DFT results

NiPtCu (Imm2) / DFT-r2SCAN / mean Bader charge on nickel atoms 0.33 e / mean Bader charge on platinum atoms -0.58 e / mean Bader charge on copper atoms 0.26 e
orthorhombic Y14LaCa (Amm2) / DFT-r2SCAN / mean Bader charge on calcium atoms 1.06 e / mean Bader charge on lanthanum atoms -0.32 e / mean Bader charge on yttrium atoms -0.01 e
hexagonal TiHfSbAs (P6_3mc) / DFT-r2SCAN / mean Bader charge on hafnium atoms 1.60 e / mean Bader charge on titanium atoms 1.37 e / mean Bader charge on antimony atoms -1.24 e / mean Bader charge on arsenic atoms -1.73 e
tetragonal distrontium iridium tetroxide (I4/mmm) / DFT-r2SCAN / mean Bader charge on strontium atoms 1.60 e / mean Bader charge on iridium atoms 1.78 e / mean Bader charge on oxygen atoms -1.24 e